crystal, symmetry, method, calculated direct band gap with SOC [eV]
Na₂Bi₈Se₁₃, C2/m, r2SCAN+rVV10, 0.66
Ra₂SrSc₂O₆, I4/mmm, r2SCAN meta-GGA, 3.03
Tl₂AuAsBr₆, P1, r2SCAN+rVV10, 1.89
ZnSnF₄, P-1, r2SCAN meta-GGA, 3.50